| compound | space group | case | method | result |
|---|---|---|---|---|
| Ba3Ag2Bi4 | C2/m | on the lattice of Ba3Ag2Sb4 | PET-MAD-S 1.6 (machine-learned potential) | Voigt-Reuss-Hill Poisson ratio ν_VRH 0.367; longitudinal sound velocity vl (polycrystalline) 2.159 km/s; polycrystalline transverse sound velocity 0.989 km/s; Debye temperature from elastic constants 103.1 K |
| Cu7Te | Fm-3m | - | PBEsol | Voigt-Reuss-Hill Poisson ratio ν_VRH 0.394; longitudinal sound velocity vl (polycrystalline) 4.399 km/s; polycrystalline transverse sound velocity 1.841 km/s; Debye temperature from elastic constants 264.5 K |
| ScOs2 | Fd-3m | - | HSE06 | Voigt-Reuss-Hill Poisson ratio ν_VRH 0.453 |
| Rb3SeO4F | P-43m | - | PBEsol | Voigt-Reuss-Hill Poisson ratio ν_VRH 0.299; longitudinal sound velocity vl (polycrystalline) 3.544 km/s; polycrystalline transverse sound velocity 1.898 km/s; Debye temperature from elastic constants 228.6 K |
| BaTiF6 | Fm-3m | - | PBEsol | Voigt-Reuss-Hill Poisson ratio ν_VRH 0.345 |
| TiAuGa | F-43m | - | r2SCAN | Voigt-Reuss-Hill Poisson ratio ν_VRH 0.331; longitudinal sound velocity vl (polycrystalline) 4.593 km/s; polycrystalline transverse sound velocity 2.311 km/s; Debye temperature from elastic constants 291.9 K |
| Sc6Al2O | Fm-3m | - | PBEsol | Voigt-Reuss-Hill Poisson ratio ν_VRH 0.241; longitudinal sound velocity vl (polycrystalline) 6.786 km/s; polycrystalline transverse sound velocity 3.963 km/s; Debye temperature from elastic constants 493.7 K |
| Sr3NiO | Pm-3m | - | PBEsol | Voigt-Reuss-Hill Poisson ratio ν_VRH 0.265; longitudinal sound velocity vl (polycrystalline) 4.203 km/s; polycrystalline transverse sound velocity 2.377 km/s; Debye temperature from elastic constants 269.3 K |